Q: What does r2SCAN+rVV10 give for melt-quenched amorphous Ge40S32Se28 (remark: a learned potential made the glass; this method failed its lab check; its conductivities tend to be low)?
A: The Allen-Feldman thermal conductivity at 300 K is 0.201 W/(m K) and the thermal diffusivity at 300 K is 0.139 mm²/s.

Q: What does r²SCAN give for FeRuPtGa (F-43m)?
A: The bulk modulus is 220 GPa.